Simulation summary

Hg (P6/mmm, #191); r2SCAN+rVV10; D_calc 13.28 g/cc; cohesion energy 0.75 eV/atom; density of states at the Fermi energy 0.275 per eV per atom; vs measured: Hg (solid, R-3m): density = 14.19 g/cm³, cohesive energy = 0.694 eV per atom (at melting point)
MoP2O8 (P21212, #18), electron transport; r2SCAN+SOC (remark: The electrons are so heavy that they may hop rather than move in bands, which the calculation assumes); maximum power factor per unit relaxation time (PF/τ) at 300 K 9.4 ×10¹⁰ W/(m K² s); maximum power factor per unit relaxation time (PF/τ) at 600 K 8.9 ×10¹⁰ W/(m K² s); maximum power factor per unit relaxation time (PF/τ) at 900 K 7.5 ×10¹⁰ W/(m K² s)
Rb2CuTaSe4 (Fddd), Dy on Cu's site; DD-RSH-CAM (remark: 4f levels left out); (+/2+) double donor level above the valence band 0.76 eV; (+/2+) double donor level below the conduction band 3.07 eV; (0/+) donor level above the valence band 1.62 eV; (0/+) donor level below the conduction band 2.21 eV; (-/0) acceptor level above the valence band 3.16 eV; (-/0) acceptor level below the conduction band 0.67 eV
Bi4TaO4(AsO4)3 (P-4, #81); r2SCAN+rVV10; volume per atom 12.8 A^3/atom